Pt3Si (space group C2/m), (001) surface, ending in half a plane of Pt over Pt | r2SCAN | E_vac − EF 5.22 eV
Ho2In3 (space group P4/m), (121) surface | r2SCAN | E_vac − EF 3.82 eV
(2 0 -1) monoclinic Ca2Cu2Al3 surface (space group C2/m), half a layer of Ca termination above Al | r2SCAN | E_vac − EF 2.35 eV
(0001) hexagonal NaTaSe2 surface (space group P6_3/mmc) | r²SCAN+rVV10 | E_vac − EF 1.99 eV
(11-20) trigonal ErPd3Zn2 surface (space group P-3m1) | r2SCAN | E_vac − EF 4.03 eV
Y3InN (space group Pm-3m), (110) surface | r2SCAN | E_vac − EF 2.71 eV
(1 1 1) rocksalt ZrC surface, half a layer of Zr termination above C | r2SCAN | E_vac − EF 2.54 eV; vs observed: ZrC (Fm-3m): work function 3.8 eV
(2 0 1) monoclinic Nb2Cr2C3 surface (space group C2/m), spin-restricted | PBEsol | E_vac − EF 4.02 eV